YSc6Se8 in Fm-3m by r2SCAN meta-GGA => R(450 nm) 23 %, R(550 nm) 7 %, R(633 nm) 12 %, R(650 nm) 20 %
junction between Al0.125Ga0.875As0.8125P0.1875 and In0.25Ga0.75As0.3125P0.6875 (substrate: In0.25Ga0.75P(001)) by HSE06 with spin–orbit coupling => CBO (In0.25Ga0.75As0.3125P0.6875 relative to Al0.125Ga0.875As0.8125P0.1875) -0.045 eV, VBO (Al0.125Ga0.875As0.8125P0.1875 relative to In0.25Ga0.75As0.3125P0.6875) 0.136 eV, calculated band gap of Al0.125Ga0.875As0.8125P0.1875 1.743 eV, calculated band gap of In0.25Ga0.75As0.3125P0.6875 1.833 eV
CuNa2F4 in #14, (010) surface, F-terminated, with Na beneath by r2SCAN meta-GGA => surface energy per unit area 0.6 J m⁻²
NH4CsBr2 in I41/amd by r2SCAN meta-GGA => principal EFG component V_zz at the Br site 4.24 ×10²¹ V/m², asymmetry parameter η of the Br EFG tensor 0.73, Br quadrupolar coupling constant C_Q (absolute value) 31.6 MHz, highest Br NQR frequency 17.2 MHz
trigonal SiO2(01-11)/rhombohedral AlF3(10-14) junction by r²SCAN+rVV10 => minimum interfacial distance 1.59 Å
KAs4O6I in #191 by r²SCAN+rVV10 => phonon cutoff frequency 792 cm⁻¹, mean phonon frequency 309 cm⁻¹, Debye temperature from the mean lattice vibrational frequency 593 K, widest phononic band gap 199 cm⁻¹, vibrational energy at 0 K 57.5 meV atom⁻¹, specific heat at constant volume at 298 K 0.424 J/(g K)
Au12AgPd3 in #123 by r2SCAN meta-GGA => real relative permittivity (n² − k²) at 633 nm -7.0, imaginary relative permittivity (2nk) at 633 nm 12
NbTlF8 in #38, same cell size and shape as ScNbF8 by DFT (PBEsol) => static dielectric constant 13
TmPtSi in Pnma by r2SCAN meta-GGA => formation energy from the elements -1.3 eV atom⁻¹
TiTc in Pm-3m by r2SCAN meta-GGA => calculated band-gap energy 0.0 eV
SnInPt2 in #187 by r2SCAN meta-GGA => formation energy from the elements -0.6 eV atom⁻¹
NiP2O7 in #4, at T = 600 K by r²SCAN+U => cubic anharmonic force as a percentage of the harmonic force at classical thermal displacements 19, 100 × τ_4ph⁻¹/τ_total⁻¹ for heat-carrying modes 30, percentage of lattice thermal conductivity from wave-like tunnelling 27
NiAu8 in I4/mmm by EAM (force field) (remark: without LO-TO splitting) => highest Γ-point phonon frequency 142 cm⁻¹
CH2ClF in #4 by HSE06 hybrid DFT => calculated band-gap energy 7.7 eV
PdCaGeSi2 in #107 by mBEEF => formation energy from the elements -0.5 eV atom⁻¹
Sn2InPt3Ce3 in #38 by r2SCAN meta-GGA => principal EFG component V_zz at the In site 4.38 ×10²¹ V/m², In quadrupolar coupling constant C_Q (absolute value) 81.7 MHz, highest In NQR frequency 13.6 MHz, principal EFG component V_zz at the Sn site 9.37 ×10²¹ V/m², asymmetry parameter η of the Sn EFG tensor 0.45